Calculated properties

Y8ReSi7O28 (space group P1) by r²SCAN => conventional cell volume (Z = 1) 576.4 Å³
CuNiW2 (space group I4/mmm) by r²SCAN => conventional cell volume 107.3 Å³, number of formula units Z 2
Ba2Te2SeS (space group P1) by vdW-DF => conventional cell volume 236.8 Å³, number of formula units Z 1
SbBr3 (space group P63/mmc) by HSE06+D3 => conventional cell volume (8 atoms) 287.1 Å³
GdN (space group Fm-3m) by r2SCAN+D4 => conventional cell volume (Z = 4) 122.0 Å³, volume per atom 15.25 Å³
Sn3Si7 (space group I-4m2) by GGA-PBEsol => conventional cell volume 475.2 Å³, number of formula units Z 2
α-WNbLiO6 by HSE => conventional cell volume 203.2 Å³, number of formula units Z 2
SrMg3O4 (space group Cmmm) by r²SCAN => conventional cell volume 181.3 Å³, number of formula units Z 2, volume per atom 11.33 Å³
ZnBa2Ge2 (space group C2/m) by r²SCAN => conventional cell volume (20 atoms) 593.8 Å³
B1 YN by rVV10 => conventional cell volume (Z = 4) 119.7 Å³
LuHOSe (space group P21/m) by r²SCAN => conventional cell volume 127.2 Å³, number of atoms in the cell 8, volume per atom 15.90 Å³
Mn6C (space group P-31m) by r²SCAN => conventional cell volume (Z = 1) 69.08 Å³
ThCr2Si2-type Co2SrSi2 by HSE => conventional cell volume 162.8 Å³, number of atoms in the cell 10
IrB (space group Cmcm) by r²SCAN => conventional cell volume 92.00 Å³, number of atoms in the cell 8
TlLiO2 (space group I41/amd) by rev-vdW-DF2 => conventional cell volume (16 atoms) 198.5 Å³
TaAu3Se2Te2 (space group Cmm2) by r²SCAN => conventional cell volume (Z = 2) 471.6 Å³, volume per atom 29.48 Å³
PtCuAg2 (space group R3m) by r²SCAN => conventional cell volume (hexagonal axes) 183.5 Å³, number of formula units Z 3
CdY4Zn2Al (space group R-3m) by SG4 => conventional cell volume (hexagonal axes) 554.7 Å³, number of atoms in the cell 24, volume per atom 23.11 Å³
PuUK2O6 (space group Fm-3m) by r²SCAN => conventional cell volume (Z = 4) 637.6 Å³, volume per atom 15.94 Å³
RbCsTeF6 (space group P3) by r2SCAN+SOC => conventional cell volume (Z = 1) 169.1 Å³
HgCu2Br3I (space group P1) by r²SCAN => conventional cell volume 205.4 Å³, number of atoms in the cell 7, volume per atom 29.34 Å³
Hf5NiSn3 (space group P63/mcm) by r²SCAN => conventional cell volume (18 atoms) 365.0 Å³, volume per atom 20.28 Å³
Bi3As5Te6 (space group Pm) by SCAN+rVV10 => conventional cell volume 398.0 Å³, number of atoms in the cell 14
ZnPd6Mg3 (space group P21/m) by r²SCAN => conventional cell volume (20 atoms) 302.6 Å³
InScN2 (space group P4/mmm) by PW91 => conventional cell volume 48.88 Å³, number of formula units Z 1
Mo3V2O14 (space group Pmn21) by r2SCAN+U => conventional cell volume (38 atoms) 516.0 Å³
CuAsSe (space group Pnma) by PET-OMat-S (machine-learned potential) => conventional cell volume (Z = 4) 264.6 Å³
NiCuCaP2 (space group I-4m2) by rSCAN => conventional cell volume (10 atoms) 146.4 Å³
Cu2CsI2Br (space group Cmcm) by r²SCAN => conventional cell volume (24 atoms) 813.8 Å³
Zn3Cu2O4 (space group Pmc21) by r²SCAN => conventional cell volume 215.6 Å³, number of formula units Z 2
Al2Ru (space group Fddd) by GGA-PBEsol => conventional cell volume 329.0 Å³, number of formula units Z 8, volume per atom 13.71 Å³
RuNiSn4 (space group R-3m) by HSE => conventional cell volume (hexagonal axes) 366.8 Å³, number of atoms in the cell 18